Simulation summary

compound & symmetry & functional & result \\
\hline
Ba3CaRh2O9 & P-3m1 & HSE06 hybrid DFT & calculated E$_g$ 0.34 eV \\
Ba2LaPaAs4 & P2/m & r²SCAN+rVV10 & effective mass of holes at an angle of 14° to [101] 0.27 m0; hole effective mass along the b axis 0.51 m0; effective mass of holes at an angle of 12° to [10$\bar{1}$] 0.82 m0 \\
FeBSi & C2/m, No. 12 & r2SCAN meta-GGA & density of states N(E) averaged over approximately E$_F$ ± 0.2 eV 0.171 states/eV per atom; spin polarization near the Fermi level -40.60 %; maximum local spin moment 0.779 μ_B \\
Cu$_2$CdSiTe$_4$(110) [I$\bar{4}$2m] on top of Cu$_2$O(110) [Pn$\bar{3}$m] & - & r²SCAN+rVV10 & shortest interatomic distance across the interface 1.93 Å \\